Calculated properties

[WC] CaMgLa2 (space group #123), (110) facet, slab thickness = 5.7 Å (remark: doubtful: it includes the strain energy of another functional's geometry): γ_surf = 0.81 J/m²
[r2SCAN+rVV10 with HSE06 band edges] 1L-CaI2/1L-SnS2: CBO (CaI2 − SnS2) = 2.50 eV
[r2SCAN with spin–orbit coupling] Li4NiTiO6 (space group #5): spin splitting ΔEVB = 31 meV, energy separation of the spin-split conduction bands = 2 meV
[r2SCAN with spin–orbit coupling] ordered Hg0.5Cd0.5S (space group #156), p-type conduction (remark: The undoped crystal's own electrons and holes change the coefficient by 10 μV/K or more up to 10¹⁸ per cm³ at 600 K and up to 10¹⁹ at 900 K, and the second set's often at heavier doping and lower temperature too. Those values, of which some even have their sign reversed, hang on the gap, and on giving electrons and holes the same relaxation time. r2SCAN usually makes a gap too narrow. HSE06 gives these bands a gap of 1.17 eV): largest ratio of power factor to scattering time at room temperature with a thermopower of at least 100 μV/K in magnitude = 7.4 ×10¹⁰ W/(m K² s)
[DFT (r2SCAN)] GaBAs2 (space group #115): compression modulus = 98 GPa
[DFT (r2SCAN)] ordered HfPdCuIn0.5Al0.5 (space group #115): unscreened plasma frequency = 4.03 eV, Fermi-surface rms average of vF = 5.36 ×10⁵ m/s, ρλ = 17.1 ×10⁻¹⁶ Ω m², minimum unscreened plasma frequency = 3.79 eV, Drude plasma energy (maximum over directions) = 4.14 eV, ρ × λ (best axis) = 16.2 ×10⁻¹⁶ Ω m²
[RPBE] matlockite-type BaClF (space group P4/nmm): compression modulus = 33 GPa [experimental value: bulk modulus = 62 GPa]
[r2SCAN+rVV10] YSnOSe2 (space group #129): Y–O nearest-neighbor distance = 2.24 Å, Sn–Se nearest-neighbor distance = 2.54 Å
[DFT (r2SCAN)] TaNb2Ir3 (space group #123): partial DOS of Ta 5d states at EF per eV and Ta atom = 0.88, partial DOS of Nb 4d states at EF per eV and Nb atom = 0.91, partial DOS of Ir 5d states at EF per eV and Ir atom = 0.39
[DFT (r2SCAN)] La4Cu3Au (space group #25): total spin mag. moment incl. SO coupling = 0.15 μB per formula unit
[r2SCAN+rVV10] CsSrPuCl6 (space group #163): formation energy relative to the convex hull = 67 meV/atom, E_coh = 4.15 eV atom⁻¹, ρ = 3.36 g/cc, formation energy per atom including spin-orbit coupling = -2.554 eV atom⁻¹
[DFT (r2SCAN)] CuSO4 (copper sulfate) (space group #62), (011) facet, terminated by a half-occupied layer of CuO2 over O: vertical relaxation of surface copper (negative towards the centre of the slab) = -0.91 Å